niobium dioxide bromide (Pnma), oxygen-site vacancy by the study of a defect in HSE06 (with r2SCAN+rVV10's lattice and size correction) -> depth of the defect donor level from the conduction band edge (HSE06 hybrid functional) 0.36 eV, HSE06 trap depth of the deepest defect level, relative to the nearest band edge 1.07 eV